BaCr5S8 in C2/m by r2SCAN => magnetic moment 0.00 μB per atom